DFT results

## lithium gallium sulfide [I-42d, No. 122]
PET-MAD-S 1.6 (machine-learned potential) results
unit cell volume: 320.0 Å³
number of atoms in the cell: 16
volume per atom: 20.00 Å³

## Fe-Ir compound FeIr3 [P63/mmc, No. 194]
DFT (r2SCAN) results
cell volume: 110.0 Å³
number of formula units Z: 2

## Ga-Al compound Ga3Al [Pm-3m, No. 221]
DFT (r2SCAN) results
unit cell volume: 68.60 Å³
number of formula units Z: 1

## SrTaO3 (strontium tantalum oxide) [R-3m, No. 166]
DFT (PBEsol) results
cell volume V (hexagonal axes): 194.5 Å³
number of atoms in the cell: 15

## Sr2Mg(BO3)2 [C2/m, No. 12]
DFT (r2SCAN) results
volume of the unit cell: 248.8 Å³
number of formula units Z: 2

## Hf-Pd-Ni-Al compound HfPdNiAl [P-6m2, No. 187]
DFT (r2SCAN) results
unit cell volume (8 atoms): 124.0 Å³

## V3NiB3 (vanadium nickel boride) [Cmcm, No. 63]
DFT (r2SCAN) results
unit cell volume: 257.3 Å³
number of atoms in the cell: 28
volume per atom: 9.190 Å³

## KNaAmNbO5 [P4/nmm, No. 129]
DFT (r2SCAN) results
unit cell volume (18 atoms): 268.0 Å³

## HfZrRu2Sb2 (hafnium zirconium ruthenium antimonide) [P-4m2, No. 115]
rVV10 results
unit cell volume: 130.4 Å³
number of formula units Z: 1
volume per atom: 21.73 Å³

## HfW2O8 [P-3m1]
rVV10 results
remark: doubtful: it relaxed to a cell whose proportions differ from the given one's by over 8%
volume of the conventional unit cell (11 atoms): 176.6 Å³
volume per atom: 16.06 Å³

## Ti-Rh-Cu compound Ti2Rh3Cu [P-3m1, No. 164]
DFT (PBEsol) results
unit cell volume (Z = 2): 164.3 Å³

## beta-gallia
PET-OMAD-S (machine-learned potential) results
volume of the conventional unit cell: 211.5 Å³
number of formula units Z: 4

## La2Y2TeSe3At4 [Cm]
r2SCAN+D3(BJ)-ATM results
unit-cell volume: 919.2 Å³
number of atoms in the cell: 24
volume per atom: 38.30 Å³

## 2H-tungsten telluride
DFT (LDA) results
unit-cell volume (6 atoms): 145.3 Å³

## TiTa2AlC2 (titanium tantalum aluminum carbide) [P63/mmc, No. 194]
optPBE-vdW results
volume of the unit cell (Z = 2): 158.1 Å³

## Co-Ni-Pt compound CoNi3Pt2 [P-3m1, No. 164]
DFT (r2SCAN) results
cell volume (12 atoms): 151.0 Å³

## Ga7Sb5Se2I2 [Imm2]
r2SCAN+rVV10 results
volume of the conventional unit cell: 961.0 Å³
number of formula units Z: 2

## CsVN2 [Fd-3m]
DFT (r2SCAN) results
volume of the conventional unit cell (Z = 8): 575.0 Å³

## Mg5S3Te2 [Imm2, No. 44]
PET-MAD-S 1.6 (machine-learned potential) results
unit cell volume: 531.2 Å³
number of formula units Z: 2

## K2TaNbO6 [Pmm2]
DFT (PBEsol) results
volume of the conventional unit cell (10 atoms): 127.3 Å³

## zirconium oxide [C2/m, No. 12]
DFT (r2SCAN) results
unit cell volume: 356.4 Å³
number of atoms in the cell: 24
volume per atom: 14.85 Å³

## CrB-type calcium monosilicide
DFT (PBEsol) results
cell volume (8 atoms): 184.2 Å³

## SrCaZrTiO6 [I-4, No. 82]
DFT (PBE) results
volume of the unit cell: 256.1 Å³
number of formula units Z: 2

## FeSi-type ruthenium monosilicide [P213, No. 198]
WC results
conventional cell volume: 104.3 Å³
number of formula units Z: 4
volume per atom: 13.03 Å³